Q: What does HSE06+D3 give for Mo2WSe6 [P-6m2] (biaxially strained by +1.5% in the (0001) plane)?
A: The calculated smallest direct gap is 1.624 eV, the hole mass (harmonic mean over directions) is 0.938 m_e, the energy relative to the unstrained cell is 6.493 meV/atom and the mean in-plane stress, positive in tension is 3.366 GPa.

Task: estimate the HSE06 result for a (010)-oriented slab of CdGeN2 (roughly 14 angstroms thick, using the ordered phase's crystallographic axes).
Answer: calculated smallest direct gap 2.267 eV

Q: What does TASK give for Al2PSb [R3m]?
A: The calculated smallest direct gap is 1.692 eV.

Task: estimate the HSE06 result for RbBrF2 [P63/mmc].
Answer: calculated smallest direct gap 4.620 eV

Q: What does PBE0 give for stannite Cu2CdSnS4 [I-42m] (+1.2% uniaxial strain along [001])?
A: The calculated smallest direct gap is 1.894 eV, the energy relative to the unstrained cell is 0.423 meV/atom and the uniaxial stress, positive in tension is 0.538 GPa.
In experiments on unstrained Cu2CdSnS4 (tetragonal, I-42m), the band gap is 1.39 eV.

Q: What does DD-r2SCANH give for SnPbBa2Se3S [Pm] (+2% uniaxial deformation along [001])?
A: The calculated smallest direct gap is 2.136 eV.

Task: estimate the HSE03 result for the (010) surface of CuAlSTe [Cc] (7.9 Å film).
Answer: calculated smallest direct gap 2.354 eV

Task: estimate the DD-PBE0 result for C2HgN2S2 [C2/m].
Answer: calculated smallest direct gap 4.483 eV

Q: What does rVV10 give for SnZrSSe3 [P3m1] (under 0.5 GPa pressure)?
A: The calculated smallest direct gap is 0.834 eV.

Q: What does HSE06 give for Cd4MgS5 [R3m] (biaxially strained by -1.2% in the (11-20) plane)?
A: The calculated smallest direct gap is 2.354 eV, the energy relative to the unstrained cell is 2.071 meV/atom and the mean in-plane stress, positive in tension is -1.107 GPa.

Q: What does GGA-PBEsol give for Al2Ga3As5(100) [I-4m2] (d_slab = 8.0 Å)?
A: The calculated smallest direct gap is 1.343 eV.
Experimentally, Al0.40Ga0.60As (alloy, F-43m) has a band gap of 1.92 eV (film, 296 K, band-edge photoluminescence peak energy, composition by AES).

Task: estimate the rVV10 result for C24H16F4I2N2 [P-1] (+2.4% uniaxial strain along [010]).
Answer: calculated smallest direct gap 3.089 eV

Task: estimate the HSE12 result for Lu2C2N4O [C2/c] (biaxially strained by -1% in the (001) plane).
Answer: calculated smallest direct gap 5.545 eV

Task: estimate the HSE06+D3(BJ) result for urea phase IV (CH4N2O) (under 1 GPa pressure).
Answer: calculated smallest direct gap 7.197 eV and hole mass (harmonic mean over directions) 3.024 m_e

Task: estimate the HSE06 result for ScKO2(11-20) [P6_3/mmc] (d_slab = 6.4 Å).
Answer: calculated smallest direct gap 3.678 eV

Task: estimate the GW (G0W0@PBE) result for B1 BaTe (under 2 GPa pressure).
Answer: calculated smallest direct gap 2.677 eV